Computed values

Crystal	Symmetry	Method	Result
trilithium arsenide	P63/mmc, hexagonal	DFT-PBEsol	unit-cell volume (Z = 2) 125.5 Å³; volume per atom 15.69 Å³
LiAl(PO4)(OH)	P-1	DFT-r2SCAN	unit-cell volume (Z = 2) 160.7 Å³; volume per atom 8.930 Å³
YNiIn2	Cmcm, orthorhombic	DFT-r2SCAN	unit-cell volume (16 atoms) 329.5 Å³
Y3C4S	I4/mmm	DFT-r2SCAN	unit-cell volume 257.4 Å³; number of atoms in the cell 16
ordered Cd0.75Zn0.25Pt	I4/mmm, tetragonal	PET-OMAD-S (machine-learned potential)	unit-cell volume 256.3 Å³; number of atoms in the cell 16
In2AlBP4	Amm2	GFN1-xTB (tight binding)	unit-cell volume (16 atoms) 341.7 Å³; volume per atom 21.35 Å³
Li2AgAl	Fm-3m, cubic	r²SCAN+rVV10	unit-cell volume (16 atoms) 239.4 Å³
LiInHf2O6	R3, rhombohedral	DFT-PBEsol	unit-cell volume (hexagonal axes, Z = 3) 361.4 Å³; volume per atom 12.05 Å³
LiCd11Zn11BO24	P1, triclinic	B3LYP	unit-cell volume 663.8 Å³; number of atoms in the cell 48
Na3Ba3GaAs4	P63mc	DFT-r2SCAN	unit-cell volume 667.5 Å³; number of formula units Z 2
Y2IrPdC	P4/mmm, tetragonal	DFT (LDA)	unit-cell volume (5 atoms) 89.90 Å³
Tl3GeTe3	R-3, rhombohedral	r²SCAN+rVV10	unit-cell volume (hexagonal axes) 1503 Å³; number of atoms in the cell 42; volume per atom 35.79 Å³
Cs2SrSnI6	P21/m, monoclinic	DFT-r2SCAN	unit-cell volume (Z = 2) 938.0 Å³; volume per atom 46.90 Å³
In4GaAl3As8	P-4m2	BLYP	unit-cell volume 446.5 Å³; number of atoms in the cell 16
LiGeNO	Pca21, orthorhombic	PBE+D3(BJ)	unit-cell volume (Z = 4) 175.9 Å³
TaMoC2	R-3m, rhombohedral	MACE-MPA-0 (machine-learned potential)	unit-cell volume (hexagonal axes) 130.6 Å³; number of formula units Z 3; volume per atom 10.88 Å³